First-principles data

Ti<sub>3</sub>MoCu<sub>2</sub> [P4/mmm] by r²SCAN+rVV10 → D(E) averaged from about 0.4 eV below to about 0.4 eV above E<sub>F</sub> 1.063 states/eV per atom
Sn2TiTe2Se4 [C2/m] by DFT-HSE06 → calculated VBM–CBM gap 0.00 eV